DFT results

- hexagonal MoTe₂(0001) on a cubic BeS(111)B substrate: r²SCAN+rVV10 with HSE06 band edges valence band lineup (MoTe₂ measured from BeS) 0.83 eV, conduction band lineup (MoTe₂ measured from BeS) -2.04 eV
- Fm-3m Na2Se(111) on I-42d CuGaSe2(110): r²SCAN+rVV10 with HSE06 band edges valence band lineup (Na₂Se measured from CuGaSe₂) -0.835 eV, conduction band lineup (Na₂Se measured from CuGaSe₂) 0.748 eV
- trigonal Si₃N₄(10-10) on an orthorhombic perovskite YScO₃(100) substrate, lattice match 2: r²SCAN+rVV10 with HSE06 band edges valence band lineup (Si₃N₄ measured from YScO₃) 1.71 eV, conduction band lineup (Si₃N₄ measured from YScO₃) 1.55 eV
- tetragonal ZnGeAs₂(110) on a tetragonal ZnSiAs₂(110) substrate: r²SCAN+rVV10 (remark: not checked against measurements) valence band lineup (ZnGeAs₂ measured from ZnSiAs₂) 0.23 eV, conduction band lineup (ZnGeAs₂ measured from ZnSiAs₂) -0.51 eV
- Fm-3m SrF2(111) on F-43m BeS(111)B: r²SCAN+rVV10 with HSE06 band edges valence band lineup (SrF₂ measured from BeS) -4.24 eV, conduction band lineup (SrF₂ measured from BeS) 0.755 eV
- orthorhombic CaTiO₃(001) on a cubic ZnSe(110) substrate: r²SCAN+rVV10 with HSE06 band edges valence band lineup (CaTiO₃ measured from ZnSe) -2.59 eV, conduction band lineup (CaTiO₃ measured from ZnSe) -1.00 eV
- cubic PbSe(100) on a trigonal HfS₂(0001) substrate: r²SCAN+rVV10 with HSE06 band edges valence band lineup (PbSe measured from HfS₂) 1.69 eV
- cubic La₂O₃(110) on a cubic AgCl(110) substrate: r²SCAN+rVV10 with HSE06 band edges valence band lineup (La₂O₃ measured from AgCl) -0.887 eV, conduction band lineup (La₂O₃ measured from AgCl) 1.66 eV
- γ-Ca₂GeO₄(101) on a hexagonal CdS(10-10) substrate: r²SCAN+rVV10 with HSE06 band edges valence band lineup (Ca₂GeO₄ measured from CdS) -1.50 eV, conduction band lineup (Ca₂GeO₄ measured from CdS) 1.76 eV
- cubic CaO(100) on a rhombohedral RbTmO₂(10-11) substrate, lattice match 2: r²SCAN+rVV10 with HSE06 band edges (remark: 4f levels left out) valence band lineup (CaO measured from RbTmO₂) 1.25 eV, conduction band lineup (CaO measured from RbTmO₂) 1.44 eV
- Fm-3m HfO2(110) on F-43m BeS(110): r²SCAN+rVV10 with HSE06 band edges valence band lineup (HfO₂ measured from BeS) -3.37 eV, conduction band lineup (HfO₂ measured from BeS) -2.02 eV
- R-3c CaCO3(0001) on P-3m1 HfSe2(0001): r²SCAN+rVV10 with HSE06 band edges valence band lineup (CaCO₃ measured from HfSe₂) -1.13 eV, conduction band lineup (CaCO₃ measured from HfSe₂) 5.01 eV